Ti4Co5In (P4/mmm, No. 123) by r²SCAN -> cell volume V 136.9 Å³, number of formula units Z 1
AgTiO(BO3) (P-6, No. 174) by r²SCAN -> cell volume V (Z = 1) 82.46 Å³
CrB-type zirconium monosilicide by PET-OMAD-S (machine-learned potential) -> cell volume V 138.3 Å³, number of formula units Z 4, volume per atom 17.28 Å³
chromium dichloride (CrCl2) (P2_1, No. 4) by r2SCAN+rVV10 -> cell volume V (6 atoms) 134.7 Å³
disodium tin trioxide (Na2SnO3) (C2/c, No. 15) by r²SCAN -> cell volume V (24 atoms) 350.2 Å³, volume per atom 14.59 Å³
LiOsO2F2 (P2_1/c, No. 14) by r²SCAN -> cell volume V (24 atoms) 257.0 Å³
Si3H (P-3m1, No. 164) by LDA -> cell volume V 137.6 Å³, number of formula units Z 2
bcc elemental iron by EAM (force field) -> cell volume V (2 atoms) 23.28 Å³
ScMoAl2 (Immm, No. 71) by r²SCAN -> cell volume V 133.1 Å³, number of atoms in the cell 8, volume per atom 16.64 Å³
La2SeSPo (Cm, No. 8) by GGA-PBEsol -> cell volume V 311.8 Å³, number of formula units Z 2
copper aluminium disulphide (CuAlS2) (P-4m2, No. 115) by r2SCAN+rVV10 -> cell volume V (4 atoms) 72.60 Å³
Bi2In2Te3S3 (Pm) by r2SCAN+D3(BJ) -> cell volume V 289.1 Å³, number of formula units Z 1
BaSrHfNbO6 (F-43m) by MACE-MPA-0 (machine-learned potential) -> cell volume V (40 atoms) 572.0 Å³
CuSnO2 (P4mm, No. 99) by LDA -> cell volume V 59.57 Å³, number of formula units Z 1
AgIn2SnBi (P3m1, No. 156) by r²SCAN -> cell volume V 137.9 Å³, number of formula units Z 1
SiGeO4 (Cmmm, No. 65) by GGA-PBE -> cell volume V 107.1 Å³, number of formula units Z 2, volume per atom 8.927 Å³
Ag2PuCl6 (C2/m) by GGA-PBEsol -> cell volume V 471.6 Å³, number of atoms in the cell 18, volume per atom 26.20 Å³
Hf3NbC2N2 (Cmmm, No. 65) by LDA -> cell volume V 181.8 Å³, number of formula units Z 2, volume per atom 11.36 Å³
YMg4Pd2 (P42/mnm) by r²SCAN -> cell volume V (14 atoms) 285.7 Å³, volume per atom 20.41 Å³
SmOs4B4 (P4_2/n, No. 86) by r²SCAN -> cell volume V 228.1 Å³, number of formula units Z 2
wurtzite boron monophosphide by WC -> cell volume V 47.38 Å³, number of atoms in the cell 4
LuIr (P6_3/mmc, No. 194) by HSE -> cell volume V 86.06 Å³, number of formula units Z 2
Zn2SeSF2 (P1, No. 1) by r²SCAN -> cell volume V 121.9 Å³, number of formula units Z 1
half-Heusler lithium zinc arsenide (F-43m, No. 216) by r²SCAN -> cell volume V (Z = 4) 206.0 Å³